Calculated properties

Task: estimate the HSEsol result for zinc-blende aluminum nitride.
Answer: cell volume V 82.24 Å³ and number of formula units Z 4

Q: What does r²SCAN give for rhombohedral BiFeO3 (space group R3c)?
A: The cell volume V (hexagonal axes, Z = 6) is 373.8 Å³.

Q: What does PBE give for SiB₂O₅ (space group I4̄)?
A: The volume of the conventional unit cell is 807.4 Å³, the number of atoms in the cell is 32 and the volume per atom is 25.23 Å³.

Q: What does PBE give for TaVO₅ (space group I4mm)?
A: The unit cell volume (14 atoms) is 244.1 Å³.

Task: estimate the r²SCAN result for KSc4As3Te2 (space group R-3m).
Answer: cell volume V (hexagonal axes) 739.2 Å³, number of atoms in the cell 30 and volume per atom 24.64 Å³

Q: What does B3PW91 give for Cu₂Al₂SeS₃ (space group C2)?
A: The unit cell volume is 312.0 Å³, the number of atoms in the cell is 16 and the volume per atom is 19.50 Å³.

Q: What does MACE-MPA-0 (machine-learned potential) give for KS8 (space group I-4m2)?
A: The unit cell volume (Z = 2) is 588.0 Å³.

Q: What does revPBE give for hexagonal diamond silicon?
A: The volume of the conventional unit cell is 83.05 Å³ and the number of atoms in the cell is 4.